Simulation summary

monoclinic Bi2Te2Se [P21/m, #11], free holes | r²SCAN + spin-orbit coupling (remark: The undoped crystal's own electrons and holes change the coefficient by 10 μV/K or more up to 10¹⁹ per cm³ at 300 K, up to 10²⁰ at 600 K and up to 10²¹ at 900 K, and the second set's often at heavier doping and lower temperature too. Those values, of which some even have their sign reversed, hang on the gap, and on giving electrons and holes the same relaxation time. r2SCAN usually makes a gap too narrow. HSE06 gives these bands a gap of 0.17 eV) | maximum power factor divided by relaxation time at room temperature 17 ×10¹⁰ W/(m K² s) | maximum power factor divided by relaxation time at 600 K 23 ×10¹⁰ W/(m K² s) | maximum power factor divided by relaxation time at 900 K 24 ×10¹⁰ W/(m K² s)